Simulation summary

Q: What does HSE06 + spin-orbit coupling give for holes in KCuHfS3 (Cmcm)?
A: The thermoelectric power (TEP) at 900 K with doping of 1e+18 per cubic centimetre is 639 μV K⁻¹, the thermoelectric power (TEP) at 900 K with doping of 1e+19 per cubic centimetre is 441 μV K⁻¹, the thermoelectric power (TEP) at 900 K with doping of 1e+20 per cubic centimetre is 246 μV K⁻¹ and the thermoelectric power (TEP) at 900 K with doping of 1e+21 per cubic centimetre is 88 μV K⁻¹.

Q: What does r²SCAN give for Sc4Ni3Au intermetallic (R-3m, #166)?
A: The ε″ (interband, 3 eV) is 10 and the ε″ (interband, 5 eV) is 8.9.

Task: estimate the PBE0 result for Ge on La's site next to Ge on La's site in hexagonal La2O3 (P-3m1) (remark: some electrons of Ge_La–Ge_La(-4) may be the host's own; Ge_La–Ge_La(-4) may not be converged; the host may rearrange around Ge_La–Ge_La(-4)).
Answer: E_b (isolated defects minus complex) for (Ge_La–Ge_La)[-4] formed from Ge_La[-3] + Ge_La[-1] -0.04 eV

Task: estimate the r2SCAN+U result for YMnGeO5 (P-1, #2).
Answer: n(Ge 4p) per atom summed over filled states 1.0, Ge 4p-band center vs. VBM (occupied states) -5.07 eV, n(O 2p) per atom summed over filled states 5.0 and O 2p-band center vs. VBM (occupied states) -3.34 eV

Q: What does r2SCAN with HSE06 band edges give for P on S's site in TlTaS3 (Pnma) (site 4c at 0.31 0.25 0.5)?
A: The zero-phonon transition energy for electron capture by the q = 0 defect is 0.66 eV, the relaxation energy for electron capture in charge state 0 is 0.49 eV, the average phonon energy for electron capture in charge state 0 is 21 meV, the lower bound to the Huang-Rhys S factor for electron capture at a centre in charge state 0 is 23.6 and the classical nonradiative multiphonon (NMP) barrier for electron capture in charge state 0 is 0.01 eV.

Task: estimate the OFR2 result for Ag7Ge (silver germanide) (Fm-3m, #225).
Answer: density of electronic states g(E) within roughly 0.2 eV on either side of the Fermi level 0.269 states/eV per atom

Task: estimate the r2SCAN+rVV10 result for C28H32Br2CuN8O2 (P-1, #2).
Answer: second-order elastic constant C24 2.4 GPa, second-order elastic constant C25 0.4 GPa, second-order elastic constant C26 -0.3 GPa, second-order elastic constant C34 7.6 GPa, second-order elastic constant C35 3.1 GPa and second-order elastic constant C36 -1.1 GPa

Q: What does r2SCAN+rVV10 give for Bi2OS2 (C2/m)?
A: The volumetric mass density is 7.11 g cm⁻³, the energy above the lowest-energy combination of other phases is 56 meV per atom and the cohesive energy is 3.55 eV/atom.

Q: What does HSE give for CdAl4Sb4S (Cm, #8)?
A: The total magnetic moment per atom is 0.00 μ_B/atom.

Task: estimate the r2SCAN+rVV10 result for P63/mmc Zn(0001) on R-3c LaAlO3(0001).
Answer: shortest nearest-neighbour distance across the interface 2.07 angstrom and interfacial dipole energy 1.64 eV

Task: estimate the r2SCAN+rVV10 with HSE06 band edges result for a cubic PbSe(110)/tetragonal SnO2(110) heterostructure, coincidence cell 3.
Answer: VBO (film − the substrate) 3.23 eV and CBO (film − the substrate) 0.692 eV

Task: estimate the r²SCAN result for Sc3Cu9Ga2 (Immm).
Answer: lightness (L*) 82, a* value 3, b* value 12 and CIELAB chroma C* 13

Q: What does r2SCAN+U give for Ba2NiPuO6 (barium nickel plutonium oxide) (Fm-3m, #225)?
A: The ΔH_f is -2.77 eV/atom.

Q: What does r2SCAN+rVV10 give for Fr2NbAt6 (I4/mmm)?
A: The spacing between the uppermost valence band and the next one of like spin is 0.52 eV.

Task: estimate the r²SCAN result for LiTiO(AsO4) (Pnma).
Answer: V_zz(Li) -0.106 ×10²¹ V/m², quadrupole asymmetry parameter for lithium 0.27, magnitude of the Li quadrupole coupling constant 0.103 MHz, highest ν_NQR(Li) 0.052 MHz, V_zz(Ti) -4.39 ×10²¹ V/m² and quadrupole asymmetry parameter for titanium 0.05

Task: estimate the HSE result for CoPt3 intermetallic (Pm-3m, #221) (under +2.4% shear between [110] and [001]).
Answer: softest optical mode frequency at q = 0 (negative if unstable) 111.5 cm-1

Q: What does r²SCAN give for Y3Rh2Ga9 intermetallic (Immm, #71)?
A: The second-order elastic constant C11 is 185 GPa, the second-order elastic constant C12 is 85.2 GPa, the second-order elastic constant C13 is 75.4 GPa, the second-order elastic constant C22 is 160 GPa, the second-order elastic constant C23 is 61.1 GPa and the second-order elastic constant C33 is 189 GPa.

Q: What does r²SCAN give for Ti4Sn2BN (P-3m1)?
A: The density of states at the Fermi level with spin-orbit coupling is 0.44 per eV per atom.

Q: What does r²SCAN give for SrPd5P3 (strontium palladium phosphide) (Cmcm, #63)?
A: The ħω_p (intraband, unscreened) is 2.33 eV, the lowest principal unscreened plasma frequency is 1.69 eV, the energy of the lowest plasmon mode is 15.63 eV, the LSPR quality factor −ε′/ε″ (λ = 633 nm) is 0.09, the solar-weighted absorptance of an optically thick sample is 45 % and the luminous transmittance of a 10 nm thick film is 31 %.

Task: estimate the r2SCAN + spin-orbit coupling result for MnNiCuIn intermetallic (F-43m, #216).
Answer: m_orb(Mn) for M ∥ a 0.009 μB, m_orb(Ni) for M ∥ a 0.023 μB and m_orb(Cu) for M ∥ a 0.004 μB

Task: estimate the r²SCAN result for FeCo2NiN (P4/mmm).
Answer: volume scaling exponent of the magnetic moment 0.70 and bulk modulus B 213 GPa

Task: estimate the r²SCAN result for BaCuAgGe2 (barium copper silver germanide) (I-4m2, #119).
Answer: reflectance dip wavelength 720 nm and reflectance at the dip 38 %

Q: What does r2SCAN+rVV10 give for hexagonal Li3P(0001) with a tetragonal CaWO4(001) overlayer?
A: The work of interfacial separation is 0.663 J m⁻², the shortest nearest-neighbour distance across the interface is 1.88 angstrom and the interfacial dipole energy is 0.471 eV.

Task: estimate the r2SCAN+U result for KFe3(SO4)2(OH)6 (R-3m) (remark: the magnetic order is undecided).
Answer: total magnetic moment per atom 0.19 μ_B/atom

Task: estimate the r2SCAN+rVV10 result for cubic PbS(110) with a cubic ZnTe(110) overlayer, coincidence cell 3.
Answer: work of interfacial separation 0.826 J m⁻², shortest nearest-neighbour distance across the interface 2.33 angstrom and interfacial dipole energy 0.760 eV

Task: estimate the Boltzmann equation in r2SCAN result for RaCu2O4 (Cmmm) (temperature: 300).
Answer: lattice thermal conductivity (κ_xx + κ_yy + κ_zz)/3 at room temperature (r2SCAN, BTE) 11.43 W/m·K, minimum over directions of the r2SCAN lattice thermal conductivity (LTC) at room temperature 3.66 W/m·K, lattice thermal conductivity anisotropy κ_max/κ_min at room temperature (r2SCAN) 7, mean relative phonon linewidth at room temperature (r2SCAN) 1.5 % and coherence fraction κ_C/(κ_P + κ_C) at room temperature from r2SCAN BTE calculations 2.07 %

Q: What does GW (G0W0 from r2SCAN) give for a neutral Te vacancy (next to 1 Mg, 2 Pb and 3 Sn) in MgPbSn2Te4 (magnesium lead tin telluride) (P2/m, #10) (supercell size: 32 atoms)?
A: The calculated largest spacing between adjacent energy levels near the Fermi level is 0.285 eV and the calculated E_gap (HOMO-LUMO) is 0.285 eV.

Task: estimate the PET-OMat-S (machine-learned potential) result for La4Pd3PtBi4 intermetallic (P-43m, #215).
Answer: bulk elastic modulus 72 GPa

Q: What does r²SCAN give for cubic perovskite SrFeO3 (Pm-3m)?
A: The softest optical mode frequency at q = 0 (negative if unstable) is 168.9 cm-1.

Q: What does DFT-LDA give for Pd3SeS5 (P3m1, #156) (remark: doubtful)?
A: The density of electronic states g(E) within roughly 0.2 eV on either side of the Fermi level is 0.395 states/eV per atom.

Q: What does HSE give for Bi on Pb's site in rock-salt PbSe (Fm-3m) (remark: further charges may be stable)?
A: The E(+1/0) - E_VBM is 0.72 eV and the E_CBM - E(+1/0) is 0.00 eV.

Task: estimate the r2SCAN+rVV10 result for Ba3GeS5 (I4/mcm, #140) (at T = 300 K).
Answer: a-axis lattice thermal conductivity 0.75 W/m·K, LTC along the b-axis 0.75 W/m·K and κ_ph ∥ c 0.85 W/m·K